DFT results

Calculations on Y4Pd3Zn in Pmm2, No. 25 with r²SCAN yield a plasma frequency of 3.31 eV, a rms Fermi velocity of 4.07 ×10⁵ m/s, a resistivity times mean free path of 20.3 ×10⁻¹⁶ Ω m², a lowest plasma frequency of 2.43 eV, a highest plasma frequency of 3.77 eV and a resistivity times mean free path along best axis of 15.9 ×10⁻¹⁶ Ω m².